According to r2SCAN+rVV10, the rhombohedral Ba₂NF (101̄4)/cubic InP (110) interface has a work of separation per unit area of 0.854 J/m², a minimum distance across the interface d_min of 2.17 angstrom and an interface dipole potential of -2.70 eV.